r²SCAN+rVV10 predicts that NaB2N2 (P21, #4) has a net magnetic moment of 0.00 μB/atom.

r2SCAN gives Al7O3N5 (R3m) a net magnetic moment of 0.00 μB/atom.

r²SCAN+rVV10 gives TlNbOI4 (C2, #5) a net magnetic moment of 0.00 μB/atom.

r²SCAN+U predicts that CoSeO3·H2O (P-1, #2) has a net magnetic moment of 0.00 μB/atom.